Computed values

Cu4Pd4La3 (space group Immm, No. 71) / DFT (r2SCAN) / reflectivity for light of wavelength 450 nm: 45 % / reflectivity for light of wavelength 550 nm: 50 % / reflectivity for light of wavelength 633 nm: 52 % / reflectivity for light of wavelength 650 nm: 52 %
Y6As5 (space group C2/m) / r²SCAN+rVV10 / reflectivity for light of wavelength 450 nm: 35 % / reflectivity for light of wavelength 550 nm: 38 % / reflectivity for light of wavelength 633 nm: 35 % / reflectivity for light of wavelength 650 nm: 35 %